DFT results

At the WC level, MgCdPbZnSe4 [I-4] shows a volume of the conventional unit cell (16 atoms) of 460.8 Å³. According to revPBE, In2PAs [P-4m2] has a volume of the conventional unit cell (4 atoms) of 113.7 Å³. According to SevenNet-0 (machine-learned potential), Mn3Fe3Ni2 [P4mm] has a volume of the conventional unit cell (8 atoms) of 86.60 Å³. At the MS2 level, reedmergnerite (NaSi3BO8) shows a volume of the conventional unit cell (Z = 2) of 293.8 Å³. At the PBEsol level, Y3Se2 (yttrium selenide) [R-3m] shows a volume of the conventional unit cell (hexagonal axes) of 382.7 Å³ and a number of formula units Z of 3. At the LAK level, LiPd2Sn intermetallic [Fm-3m] shows a volume of the conventional unit cell (16 atoms) of 268.0 Å³. At the HSE06 level, MgZnSeS [Pna21] shows a volume of the conventional unit cell of 367.8 Å³, a number of atoms in the cell of 16 and a volume per atom of 22.99 Å³. According to r²SCAN+U, Sr2CrRuO6 [I4/m] has a volume of the conventional unit cell of 235.4 Å³, a number of atoms in the cell of 20 and a volume per atom of 11.77 Å³. According to PBE+D4, spinel Si3N4 has a volume of the conventional unit cell (56 atoms) of 462.9 Å³. According to r²SCAN+rVV10, Li2AuGa intermetallic [F-43m] has a volume of the conventional unit cell (Z = 4) of 232.0 Å³. According to PBEsol, LiLaGeP2 [Pmmm] has a volume of the conventional unit cell (5 atoms) of 94.01 Å³. At the PET-OMat-S (machine-learned potential) level, Hg5SeTe4 [I-4m2] shows a volume of the conventional unit cell of 714.2 Å³ and a number of formula units Z of 2. At the SevenNet-0 (machine-learned potential) level, TaFe3 intermetallic [Pm-3m] shows a volume of the conventional unit cell of 52.04 Å³ and a number of atoms in the cell of 4. At the PET-OMat-S (machine-learned potential) level, Hf2IrRh [Fm-3m] shows a volume of the conventional unit cell of 280.8 Å³ and a number of atoms in the cell of 16. According to r²SCAN, MgPdAs [Pnma] has a volume of the conventional unit cell (Z = 4) of 206.4 Å³ and a volume per atom of 17.20 Å³. According to r²SCAN, LaMn2Ga2 intermetallic [I4/mmm] (remark: not the ground state) has a volume of the conventional unit cell of 205.9 Å³ and a number of atoms in the cell of 10. At the PBE level, KAlW2O8 (potassium aluminum tungsten oxide) [P-3m1] shows a volume of the conventional unit cell (12 atoms) of 201.6 Å³ and a volume per atom of 16.80 Å³. According to PBEsol, TiCd [Pm-3m] has a volume of the conventional unit cell (Z = 1) of 35.99 Å³. At the SevenNet-l3i5 (machine-learned potential) level, α-cristobalite SiO2 shows a volume of the conventional unit cell of 184.9 Å³ and a number of atoms in the cell of 12. At the r²SCAN level, Ba2AuGa2 [C2/c] shows a volume of the conventional unit cell (Z = 4) of 579.6 Å³ and a volume per atom of 28.98 Å³. At the r²SCANh level, MnTi15S32 [R-3m] shows a volume of the conventional unit cell (hexagonal axes) of 2822 Å³ and a number of atoms in the cell of 144. At the PBE level, MgZnO2 [R-3m] shows a volume of the conventional unit cell (hexagonal axes) of 237.5 Å³, a number of formula units Z of 6 and a volume per atom of 9.895 Å³. According to PBEsol, SrSbAsO6 [P-31c] has a volume of the conventional unit cell of 244.0 Å³, a number of formula units Z of 2 and a volume per atom of 13.56 Å³. According to PET-OMAD-S (machine-learned potential), WRuSiGe3 [Cm] has a volume of the conventional unit cell of 172.1 Å³ and a number of formula units Z of 2.